Calculated properties

Calculations on cubic AgZnCr₄Se₈ (F4̄3m, no. 216) with DFT (r2SCAN) yield a ΔE_hull of 6 meV/atom, an E_coh of 3.51 eV atom⁻¹, a density of states at the Fermi level of 0.37 per eV per atom, a Sommerfeld constant without mass enhancement of 12.2 mJ/(mol K²) and a density of 5.64 g/cm³.
Calculations on orthorhombic SrCaAgAu (Amm2, no. 38) with DFT (r2SCAN) yield a ΔE_hull of 23 meV/atom, an E_coh of 3.10 eV atom⁻¹, a density of states at the Fermi level of 0.61 per eV per atom, a Sommerfeld constant without mass enhancement of 5.76 mJ/(mol K²), a density of 6.37 g/cm³ and a formation energy with SOC of -0.558 eV atom⁻¹.
With DFT (r2SCAN), we obtain for YNiSi3 (Cmmm) a ΔE_hull of 0.0 meV/atom, an E_coh of 5.26 eV atom⁻¹, a density of states at the Fermi level of 0.24 per eV per atom, a Sommerfeld constant without mass enhancement of 2.90 mJ/(mol K²) and a density of 4.74 g/cm³.
With DFT (r2SCAN), we obtain for Hf2Mn3Ge4 (Fmmm) a ΔE_hull of 107 meV/atom, an E_coh of 4.56 eV atom⁻¹, a density of states at the Fermi level of 0.33 per eV per atom, a Sommerfeld constant without mass enhancement of 7.11 mJ/(mol K²), a density of 9.80 g/cm³ and a formation energy with SOC of -0.348 eV atom⁻¹.
Calculations on orthorhombic TaNbMo₂B₄ (Amm2, no. 38) with DFT (r2SCAN) yield a ΔE_hull of 0.0 meV/atom, an E_coh of 7.00 eV atom⁻¹, a density of states at the Fermi level of 0.39 per eV per atom, a Sommerfeld constant without mass enhancement of 7.28 mJ/(mol K²), a density of 9.79 g/cm³ and a formation energy with SOC of -0.701 eV atom⁻¹.
Calculations on orthorhombic samarium tritelluride (SmTe3) (Cmcm, no. 63) with r2SCAN+rVV10 (remark: 4f levels left out) yield a ΔE_hull of 0.0 meV/atom, a density of states at the Fermi level of 0.20 per eV per atom, a Sommerfeld constant without mass enhancement of 1.88 mJ/(mol K²), a density of 7.22 g/cm³ and a formation energy with SOC of -1.133 eV atom⁻¹.
Calculations on tetragonal UOs₂Si₂ (I4/mmm, no. 139) with DFT (r2SCAN) yield a ΔE_hull of 0.0 meV/atom, an E_coh of 6.89 eV atom⁻¹, a density of states at the Fermi level of 0.61 per eV per atom, a Sommerfeld constant without mass enhancement of 7.15 mJ/(mol K²), a density of 13.44 g/cm³ and a formation energy with SOC of -0.682 eV atom⁻¹.
Calculations on tetragonal Ca₂IrPtN (P4/mmm, no. 123) with DFT (r2SCAN) yield a ΔE_hull of 70 meV/atom, an E_coh of 5.14 eV atom⁻¹, a density of states at the Fermi level of 0.28 per eV per atom, a Sommerfeld constant without mass enhancement of 3.25 mJ/(mol K²), a density of 8.62 g/cm³ and a formation energy with SOC of -0.748 eV atom⁻¹.
Calculations on ZrTi2Se4 (C2/m) with DFT (r2SCAN) yield a ΔE_hull of 37 meV/atom, an E_coh of 5.00 eV atom⁻¹, a density of states at the Fermi level of 0.38 per eV per atom, a Sommerfeld constant without mass enhancement of 6.23 mJ/(mol K²) and a density of 5.59 g/cm³.
Calculations on orthorhombic FeRhPd₂ (Pmmn, no. 59) with DFT (r2SCAN) yield a ΔE_hull of 74 meV/atom, an E_coh of 4.66 eV atom⁻¹, a density of states at the Fermi level of 0.64 per eV per atom, a Sommerfeld constant without mass enhancement of 6.00 mJ/(mol K²) and a density of 10.9 g/cm³.
Calculations on rhombohedral ScAu₆Zn₈ (R3̄, no. 148) with DFT (r2SCAN) yield a ΔE_hull of 55 meV/atom, an E_coh of 2.70 eV atom⁻¹, a density of states at the Fermi level of 0.30 per eV per atom, a Sommerfeld constant without mass enhancement of 10.5 mJ/(mol K²), a density of 10.95 g/cm³ and a formation energy with SOC of -0.296 eV atom⁻¹.
Calculations on rhombohedral LaYP₂ (R3̄m, no. 166) with r2SCAN+rVV10 yield a ΔE_hull of 15 meV/atom, an E_coh of 5.75 eV atom⁻¹, a density of states at the Fermi level of 0.06 per eV per atom, a Sommerfeld constant without mass enhancement of 0.52 mJ/(mol K²) and a density of 4.78 g/cm³.
Calculations on tetragonal Nb₂MoCu (P4/mmm, no. 123) with DFT (r2SCAN) yield a ΔE_hull of 88 meV/atom, an E_coh of 5.59 eV atom⁻¹, a density of states at the Fermi level of 0.90 per eV per atom, a Sommerfeld constant without mass enhancement of 8.48 mJ/(mol K²) and a density of 9.03 g/cm³.
Calculations on Y2TaCo2 (Immm) with DFT (r2SCAN) yield a ΔE_hull of 100 meV/atom, an E_coh of 5.16 eV atom⁻¹, a density of states at the Fermi level of 0.77 per eV per atom, a Sommerfeld constant without mass enhancement of 9.05 mJ/(mol K²), a density of 8.16 g/cm³ and a formation energy with SOC of -0.034 eV atom⁻¹.
With r2SCAN+rVV10, we obtain for monoclinic Ag₂GaTe₃ (Cc, no. 9) a ΔE_hull of 52 meV/atom, an E_coh of 2.98 eV atom⁻¹, a density of states at the Fermi level of 0.49 per eV per atom, a Sommerfeld constant without mass enhancement of 6.96 mJ/(mol K²), a density of 6.13 g/cm³ and a formation energy with SOC of -0.168 eV atom⁻¹.
Calculations on monoclinic Pt₄GaBi₅ (C2/m, no. 12) with DFT (r2SCAN) yield a ΔE_hull of 119 meV/atom, an E_coh of 3.94 eV atom⁻¹, a density of states at the Fermi level of 0.42 per eV per atom, a Sommerfeld constant without mass enhancement of 9.9 mJ/(mol K²), a density of 12.81 g/cm³ and a formation energy with SOC of -0.165 eV atom⁻¹.
Calculations on hexagonal Ce₂Zn₆Ge₃ (P6̄2m, no. 189) with DFT (r2SCAN) yield a ΔE_hull of 0.0 meV/atom, an E_coh of 3.06 eV atom⁻¹, a density of states at the Fermi level of 0.16 per eV per atom, a Sommerfeld constant without mass enhancement of 4.1 mJ/(mol K²) and a density of 7.15 g/cm³.
Calculations on VCrMnIr (F-43m) with DFT (r2SCAN) yield a ΔE_hull of 59 meV/atom, an E_coh of 4.96 eV atom⁻¹, a density of states at the Fermi level of 0.60 per eV per atom, a Sommerfeld constant without mass enhancement of 5.68 mJ/(mol K²), a density of 10.67 g/cm³ and a formation energy with SOC of -0.333 eV atom⁻¹.
With DFT (r2SCAN), we obtain for orthorhombic Y₂RhSe (Cmcm, no. 63) a ΔE_hull of 24 meV/atom, an E_coh of 5.49 eV atom⁻¹, a density of states at the Fermi level of 0.63 per eV per atom, a Sommerfeld constant without mass enhancement of 5.92 mJ/(mol K²) and a density of 6.51 g/cm³.
Calculations on cubic Ba₄S (Pm3̄m, no. 221) with r2SCAN+rVV10 yield a ΔE_hull of 105 meV/atom, an E_coh of 3.27 eV atom⁻¹, a density of states at the Fermi level of 1.04 per eV per atom, a Sommerfeld constant without mass enhancement of 12.25 mJ/(mol K²) and a density of 3.75 g/cm³.
With r2SCAN+rVV10, we obtain for hexagonal BaIn₂As₂ (P6₃/mmc, no. 194) a ΔE_hull of 7 meV/atom, an E_coh of 3.53 eV atom⁻¹, a density of states at the Fermi level of 0.002 per eV per atom, a Sommerfeld constant without mass enhancement of 0.020 mJ/(mol K²) and a density of 5.75 g/cm³.
With DFT (r2SCAN), we obtain for tetragonal Zr₂CuZn (P4/mmm, no. 123) a ΔE_hull of 46 meV/atom, an E_coh of 4.38 eV atom⁻¹, a density of states at the Fermi level of 1.07 per eV per atom, a Sommerfeld constant without mass enhancement of 10.12 mJ/(mol K²) and a density of 7.27 g/cm³.
Calculations on CoRu4Al5 (P4/mmm) with DFT (r2SCAN) yield a ΔE_hull of 14 meV/atom, an E_coh of 5.46 eV atom⁻¹, a density of states at the Fermi level of 0.69 per eV per atom, a Sommerfeld constant without mass enhancement of 16.3 mJ/(mol K²) and a density of 7.68 g/cm³.
With DFT (r2SCAN), we obtain for rhombohedral Cs₂Na(CO₃)₂ (R3̄m, no. 166) a ΔE_hull of 30 meV/atom, an E_coh of 4.87 eV atom⁻¹, a density of states at the Fermi level of 0.74 per eV per atom, a Sommerfeld constant without mass enhancement of 19.1 mJ/(mol K²) and a density of 3.76 g/cm³.